Calculated properties

Hf6CrOsRu4 [Immm, No. 71] was studied in PET-OMat-S (machine-learned potential), where its unit cell volume equals 409.6 Å³, its number of atoms in the cell equals 24 and its volume per atom equals 17.07 Å³.

Rh3Sn [P63/mmc, No. 194] was studied in GGA-PBEsol, where its volume of the unit cell equals 119.2 Å³ and its number of atoms in the cell equals 8.

Mn4NiZnB4 [Pmm2, No. 25] was studied in r²SCAN, where its volume of the unit cell (10 atoms) equals 92.90 Å³.

Within GGA-PBE, Cu2InScO4 [P-3m1, No. 164] is found to have a conventional cell volume (8 atoms) of 108.4 Å³.

Within r²SCAN, ordered Ba0.5Sr0.5Si2 [P-3m1, No. 164] is found to have a cell volume V (6 atoms) of 147.0 Å³.

Within r²SCAN, Ti4GaGeN2 [P-6m2] is found to have a conventional cell volume of 102.4 Å³ and a number of formula units Z of 1.

KMgLaTeO6 [F-43m, No. 216] was studied in r²SCAN, where its volume of the conventional unit cell (40 atoms) equals 492.3 Å³.

Within OFR2, HfCuGa [P63/mmc, No. 194] is found to have a unit-cell volume (6 atoms) of 93.82 Å³ and a volume per atom of 15.64 Å³.

InGaAsP [P-4m2] was studied in HSE, where its volume of the conventional unit cell (8 atoms) equals 194.0 Å³.

LaCuS2 [P3m1, No. 156] was studied in GGA-PBEsol, where its conventional cell volume (Z = 1) equals 87.05 Å³.

Sc4As3Se [Cmmm, No. 65] was studied in MACE-MPA-0 (machine-learned potential), where its volume of the conventional unit cell (16 atoms) equals 329.5 Å³.

NpSe2Br2 [P-1, No. 2] was studied in r²SCAN+rVV10, where its unit cell volume (Z = 2) equals 310.8 Å³.

Within r²SCAN, YMgPt2Ga2 [P-3m1] is found to have a volume of the conventional unit cell of 109.1 Å³ and a number of atoms in the cell of 6.

Within N12, IrGa2 [Fm-3m, No. 225] is found to have a volume of the conventional unit cell of 201.2 Å³ and a number of formula units Z of 4.

Within r²SCAN, Zn4In4Ga3Ge [P1, No. 1] is found to have a cell volume V (Z = 1) of 238.4 Å³ and a volume per atom of 19.87 Å³.

Within PET-MAD-S 1.6 (machine-learned potential), W4Al2CN [P-3m1, No. 164] is found to have a conventional cell volume of 102.5 Å³ and a number of formula units Z of 1.

BaCaFeN2 [C2/m, No. 12] was studied in GGA-PBEsol, where its cell volume V (20 atoms) equals 373.2 Å³.

Sn(SeO3)2 (tin(IV) selenite) [Pa-3, No. 205] was studied in r²SCAN+rVV10, where its cell volume V (36 atoms) equals 542.2 Å³.

Within r²SCAN+rVV10, PtO2 (platinum dioxide) [Cmce, No. 64] is found to have a volume of the unit cell of 142.3 Å³ and a number of atoms in the cell of 12.

Within HISS+SOC, Cd4SSe2Te [R3m, No. 160] is found to have a unit cell volume (hexagonal axes) of 696.9 Å³ and a number of formula units Z of 3.

SrMn2P2 [P-3m1] was studied in r²SCAN+rVV10, where its conventional cell volume equals 104.3 Å³ and its number of formula units Z equals 1.

Within MACE-MPA-0+D3(BJ) (machine-learned potential), Cu2InAlO4 [P-3m1, No. 164] is found to have a unit cell volume of 95.58 Å³ and a number of formula units Z of 1.

Within r²SCAN, cubic calcium zirconate [Pm-3m, No. 221] is found to have a volume of the unit cell of 69.50 Å³, a number of formula units Z of 1 and a volume per atom of 13.90 Å³.

Cr3Ge [Fm-3m, No. 225] was studied in r²SCAN, where its unit-cell volume (16 atoms) equals 211.6 Å³.

Within r²SCAN+D3, MgVO2(OH)2 [Cc, No. 9] is found to have a volume of the unit cell (Z = 4) of 258.2 Å³.

ScAl2N3 [P-6m2, No. 187] was studied in r²SCAN, where its cell volume equals 132.9 Å³, its number of atoms in the cell equals 12 and its volume per atom equals 11.07 Å³.

Zr3AlC [Pm-3m, No. 221] was studied in r²SCAN, where its conventional cell volume (Z = 1) equals 92.25 Å³.

Within SevenNet-l3i5 (machine-learned potential), GaAlO3 [Cm, No. 8] is found to have a cell volume V (Z = 4) of 205.9 Å³.

ordered ZnS0.75Se0.25 [P3m1, No. 156] was studied in GGA-PBE, where its unit cell volume (8 atoms) equals 168.3 Å³ and its volume per atom equals 21.04 Å³.

Within MACE-MPA-0 (machine-learned potential), Pt3Si [Pm-3m] is found to have a unit cell volume of 59.07 Å³ and a number of atoms in the cell of 4.

Within EAM (force field), NiAl3 (nickel trialuminide) [I4/mmm, No. 139] is found to have a unit cell volume of 123.2 Å³ and a number of formula units Z of 2.

MnAl2B2 [P4/mbm, No. 127] was studied in SevenNet-0 (machine-learned potential), where its volume of the conventional unit cell (10 atoms) equals 96.95 Å³.